Calculated properties

At the r²SCAN+DMFT at 600 K with a fixed double counting, paramagnetic, with an assumed rate for phonons level, YMn6Sn4Ge2 (space group P6/mmm) shows a DMFT resistivity in the paramagnetic state at 600 K of 233 μΩ cm and a thermopower S (DMFT, PM phase, 600 K) of -5 uV/K.